Calculated properties

C16H26Cl2CoN2O2 (space group P-1)
functional: r²SCAN+rVV10
unit-cell volume (Z = 1): 437.1 Å³
volume per atom: 8.920 Å³

LiPd3H4 (space group Pm-3m)
functional: r²SCAN
unit cell volume: 65.84 Å³
number of formula units Z: 1

K2BaCu2O3 (space group Amm2)
functional: r²SCAN+U
unit cell volume (Z = 6): 933.6 Å³

Rb2KAlF6 (space group P-3m1)
functional: HSE
volume of the conventional unit cell: 213.3 Å³
number of atoms in the cell: 10

Pb4C3Ge (space group Amm2)
functional: PET-MAD-S 1.6 (machine-learned potential)
volume of the unit cell (16 atoms): 353.1 Å³
volume per atom: 22.07 Å³

TlFeSe2 (space group Fdd2)
functional: r²SCAN+rVV10
unit cell volume (32 atoms): 880.3 Å³

SrMgZn2Ga2 (space group P-3m1)
functional: optB88-vdW
conventional cell volume: 125.7 Å³
number of formula units Z: 1

Ba4Zr3TiO12 (space group P4/mmm)
functional: r²SCAN
unit cell volume: 287.7 Å³
number of formula units Z: 1

scheelite-type potassium periodate
functional: HSEsol
volume of the conventional unit cell (Z = 4): 402.5 Å³
volume per atom: 16.77 Å³

In5P3SO2 (space group Pmm2)
functional: GGA-PBEsol
unit cell volume (11 atoms): 267.7 Å³

BaAg2Ge2 (space group I4/mmm)
functional: SevenNet-l3i5 (machine-learned potential)
unit cell volume (Z = 2): 237.7 Å³

Ti4N5 (space group C2/m)
functional: r²SCAN
conventional cell volume: 373.3 Å³
number of atoms in the cell: 36